DFT results

Calculations on the (111) surface of rock-salt TmAs in Fm-3m (ending in half a plane of Tm over As) with DFT (r2SCAN) yield a work function of 2.05 eV.

Calculations on the (01-12) surface of Ti3Ru4Zn in R-3m (ending in 2 Ru over 2 Ti) with DFT (r2SCAN) yield a work function of 3.94 eV.